(0 1 0)-oriented orthorhombic Ba₂LaInTe₅ surface (#36), LaTe-terminated, with Te beneath, from the bulk band edges / r2SCAN+rVV10 / surface ionization energy: 4.97 eV
La₂Ti₂O₇, (110)-oriented film, about 12 Å thick (on the ordered crystal's own axes) / DFT-r2SCAN / ionization energy: 6.31 eV